## Sn4GeSi7 (No. 8)
SevenNet-0 (machine-learned potential) results
unit cell volume (Z = 2): 598.3 Å³

## BaZnBr4 (No. 19)
r²SCAN+rVV10 results
cell volume V: 798.5 Å³
number of atoms in the cell: 24

## BeGeAs2 (No. 8)
PET-OMat-S (machine-learned potential) results
cell volume (Z = 2): 163.2 Å³

## CaRh2Ge2 (No. 139)
r2SCAN results
unit cell volume: 178.8 Å³
number of formula units Z: 2

## Cs3KH4O4 (No. 1)
PBEsol results
remark: doubtful: it relaxed to a cell whose proportions differ from the given one's by over 8%
cell volume: 200.2 Å³
number of atoms in the cell: 12
volume per atom: 16.68 Å³

## A15 trimolybdenum silicide (No. 223)
SCAN results
cell volume V (Z = 2): 116.2 Å³

## Al4Se3S (P3m1)
SevenNet-l3i5+D3(BJ) (machine-learned potential) results
cell volume V: 193.2 Å³
number of formula units Z: 1

## ZnCdHg2Te4 (No. 8)
PET-OMAD-S (machine-learned potential) results
unit-cell volume (32 atoms): 1049 Å³

## SrGeF (R-3m)
SevenNet-0+D3(BJ) (machine-learned potential) results
unit cell volume (hexagonal axes): 384.8 Å³
number of atoms in the cell: 18
volume per atom: 21.38 Å³

## spinel cadmium gallate
rVV10 results
volume of the conventional unit cell: 678.5 Å³
number of formula units Z: 8
volume per atom: 12.12 Å³

## Si2BP (No. 122)
HSEsol results
volume of the unit cell (Z = 4): 239.0 Å³

## C16H22Br6F2N2Sn (No. 2)
vdW-DF2 results
unit cell volume: 638.1 Å³
number of atoms in the cell: 49